Calculated properties

| Compound | Symmetry | Theory | Volume of the conventional unit cell [Å³] | Number of formula units Z |
|---|---|---|---|---|
| C3H20N4S10 | No. 42 | MACE-MPA-0+D3(BJ) (machine-learned potential) | 2004 | 4 |